Simulation summary

non-crystalline 61.1SiO2-27.8Al2O3-11.1Ta2O5 (mol%) / r2SCAN (remark: a learned potential made the glass) / formation energy: -2.975 eV/atom
Ni2Ca2GeSi (space group P4mm, no. 99) / r2SCAN / reflectance (450 nm): 37 % / reflectance (550 nm): 54 % / reflectance (633 nm): 47 % / reflectance (650 nm): 45 %
NiCu2GeO4 (space group C2/m, no. 12), temperature: 300 / Boltzmann equation in the hybrid HSE06 / mean width of the phonons, as a share of their frequency, at 300 K by the Boltzmann equation in HSE06: 1.15 % / share of the lattice thermal conductivity that is tunnelling between modes at 300 K by the Boltzmann equation in HSE06: 0.84 %
tetragonal perovskite TiBaO3, F on the O site (FO), site multiplicity 1, Wyckoff letter b, coordinates 0.5, 0.5, 0.04 / r2SCAN with HSE06 band edges (remark: further charges may be stable; By its imaginary polar vibration the perfect crystal would distort at 0 K, and these numbers are for the undistorted form) / transition level below conduction band (+1/0): 0.00 eV
Zn3AuNi2Zr3 (space group P-62m, no. 189) / r2SCAN / quadrupole coupling size (Ni): 27.0 MHz / highest NQR line (Ni): 13.5 MHz / field gradient Vzz (Zn): -2.74 ×10²¹ V/m² / field gradient's asymmetry (Zn): 0.84 / quadrupole coupling size (Zn): 8.09 MHz / highest NQR line (Zn): 2.20 MHz
AsSe2 (space group C2, no. 5), valence-band holes / HSE06 with spin–orbit coupling / highest power factor over relaxation time (300 K): 11 ×10¹⁰ W/(m K² s) / highest power factor over relaxation time (600 K): 27 ×10¹⁰ W/(m K² s) / highest power factor over relaxation time (900 K): 43 ×10¹⁰ W/(m K² s)
anti-ThCr2Si2-type BiLa2O2 / r2SCAN (remark: metallic, and in good metals electrons carry most of the heat) / bulk over shear modulus: 2.04 / longitudinal sound speed: 3.81 km/s / transverse sound speed: 2.07 km/s / mean sound speed: 2.31 km/s / Debye temperature: 240 K / minimum lattice thermal conductivity: 0.54 W/(m K)
Ir2Sn3 (space group P63/mmc) / r2SCAN / mean interband ε2 from 800 to 2500 nm: 24
In(101) on BeO(11−20) (wurtzite structure) / r2SCAN+rVV10 / spacing: 3.12 Å
RuNiSrB2 (space group I-4m2, no. 119) / r2SCAN / elastic constant (C11): 253 GPa / elastic constant (C12): 89.3 GPa / elastic constant (C13): 35.5 GPa / elastic constant (C33): 141 GPa / elastic constant (C44): 37.4 GPa / elastic constant (C66): 119 GPa
PbTiO3(210) [P4mm] covered by LuS(100) [Fm-3m] / r2SCAN+rVV10 with HSE06 band edges (remark: this method failed a lab check: a barrier's change between two metals on one substrate) / electron barrier: 0.235 eV / hole barrier: 2.62 eV
Sn5TeSe4 (space group C2/m, no. 12), CB electrons / HSE06 with spin–orbit coupling / Seebeck coefficient at 300 K (doping 1e+18 per cm³): -259 μV/K / Seebeck coefficient at 300 K (doping 1e+19 per cm³): -243 μV/K / Seebeck coefficient at 300 K (doping 1e+20 per cm³): -84 μV/K / Seebeck coefficient at 300 K (doping 1e+21 per cm³): -28 μV/K
Sr2Sb (space group I4/mmm), holes / HSE06 with spin–orbit coupling / highest power factor over relaxation time (300 K): 4.2 ×10¹⁰ W/(m K² s) / highest power factor over relaxation time (600 K): 2.9 ×10¹⁰ W/(m K² s) / highest power factor over relaxation time (900 K): 2.9 ×10¹⁰ W/(m K² s)
ZnCO3(10-14) [R-3c] covered by CuBS2(110) [I-42d] / r2SCAN+rVV10 with HSE06 band edges / valence offset (film less substrate): 2.41 eV / conduction offset (film less substrate): -0.693 eV
SnRhNiMn (space group F-43m, no. 216) / r2SCAN / unscreened plasma energy of free electrons: 6.08 eV / lowest plasmon: 14.08 eV / sunlight absorbed by an opaque piece: 45 % / daylight through a 10 nm film: 33 % / mean interband ε2 from 800 to 2500 nm: 8.1
CaYBiSe4 (space group P2/m) / HSE06 / calculated least direct gap: 2.01 eV / calculated band gap with spin-orbit coupling: 1.63 eV
Ca5PbBr12 (space group C2/m) / r2SCAN+rVV10 / field gradient Vzz (Pb): 6.41 ×10²¹ V/m² / field gradient's asymmetry (Pb): 0.00
InAuPdY (space group F-43m, no. 216) / r2SCAN / states at the Fermi level per eV per atom of its element (Y 4d): 0.72 / states at the Fermi level per eV per atom of its element (Pd 4d): 0.25 / states at the Fermi level per eV per atom of its element (Au 5d): 0.10 / states at the Fermi level per eV per atom of its element (In 5s): 0.039 / states at the Fermi level per eV per atom of its element (In 5p): 0.57
AlHgKBr4 (space group Imma, no. 74) / r2SCAN+rVV10 / electrons per atom (filled shells, K 3p): 6.0 / band centre from the valence band top (filled shells, K 3p): -13.61 eV / electrons per atom (filled shells, Hg 5d): 10 / band centre from the valence band top (filled shells, Hg 5d): -4.64 eV / electrons per atom (filled shells, Al 3p): 1.5 / electrons per atom (filled shells, Br 4p): 5.5
Y4N3S (space group P6_3/mmc, no. 194) / r2SCAN / absorption of a small sphere in water (400 to 700 nm): 6.8 μm²/μm³ / absorption of a small sphere in water (700 to 1350 nm): 24 μm²/μm³
monoclinic ScOF, (11-1) surface, outermost layer F, subsurface O, from the bulk band edges / HSE06 / surface ionization energy: 7.9 eV
ZrRhZn (space group Cmcm), (001) surface, ending in Zn over ZrRh / r2SCAN / work function: 4.2 eV
zinc-blende CdS, interstitial Cr (Cr_{i}) / HSE06 (remark: further charges may be stable) / emission width at 300 K (hole capture at charge +1): 0.41 eV
FeRe (space group Pmma, no. 51) / PBEsol / volume: 12 Å³/atom